Simulation summary

Within HSE06, Np<sub>4</sub>CaO<sub>12</sub> [C2/m] is found to have a calculated band gap of 2.52 eV.

Co<sub>3</sub>NiS<sub>4</sub> [Pmn2<sub>1</sub>] was studied in r2SCAN+rVV10 (remark: the magnetic order is undecided), where its largest atomic moment equals 2.12 μB, its magnetisation equals 0.08 T and its size of the spin polarisation at Fermi level equals 98 %.

Al<sub>2</sub>NbTa [P4/mmm] was studied in r²SCAN (remark: elastically unstable), where its elastic constant (C11) equals 186 GPa, its elastic constant (C12) equals 200 GPa, its elastic constant (C13) equals 112 GPa, its elastic constant (C33) equals 232 GPa, its elastic constant (C44) equals 117 GPa and its elastic constant (C66) equals 155 GPa.

Ti6MoPd [I4/mmm] was studied in r²SCAN, where its log moment slope with log volume equals 1.68 and its hydrostatic bulk modulus equals 131 GPa.